Computed values

Task: estimate the r²SCAN result for rhombohedral C2 Ti1 V1 in #166.
Answer: unit cell volume (hexagonal axes) 113.6 Å³ and number of atoms in the cell 12

Task: estimate the r²SCAN result for monoclinic Al1 In1 La4 in #12.
Answer: unit cell volume 373.8 Å³, number of formula units Z 2 and volume per atom 31.15 Å³

Q: What does HSE06 give for CdZn4Se2Te3 in Cm?
A: The unit cell volume is 554.6 Å³, the number of atoms in the cell is 20 and the volume per atom is 27.73 Å³.

Task: estimate the r²SCAN result for tetragonal N2 Na1 Ta1 in #122.
Answer: unit cell volume 249.6 Å³ and number of formula units Z 4

Q: What does HSE06 give for tetragonal Al1 Cu4 Sc5 in #123?
A: The unit cell volume (10 atoms) is 178.4 Å³ and the volume per atom is 17.84 Å³.

Q: What does r²SCAN give for monoclinic C3 Cr1 Mo1 Y2 in #8?
A: The unit cell volume (14 atoms) is 199.6 Å³.

Task: estimate the PBE result for cubic Ca1 O6 Sr1 Ti1 Zr1 in #216.
Answer: unit cell volume 523.2 Å³, number of formula units Z 4 and volume per atom 13.08 Å³

Q: What does r²SCAN give for chalcopyrite AgGaS$_{2}$?
A: The unit cell volume is 344.0 Å³ and the number of atoms in the cell is 16.

Q: What does r²SCAN give for monoclinic Ba1 Ge2 O7 Zr1 in #5?
A: The unit cell volume is 319.4 Å³ and the number of atoms in the cell is 22.

Q: What does r²SCAN give for rhombohedral Cr3 Hf2 Si1 in #166?
A: The unit cell volume (hexagonal axes) is 267.5 Å³ and the number of atoms in the cell is 18.

Q: What does PET-MAD-S 1.6 (machine-learned potential) give for Ga1 N1?
A: The unit cell volume (4 atoms) is 45.48 Å³.

Task: estimate the LDA result for monoclinic Co2 Ge4 Ni1 Pd1 in #6.
Answer: unit cell volume (Z = 1) 106.6 Å³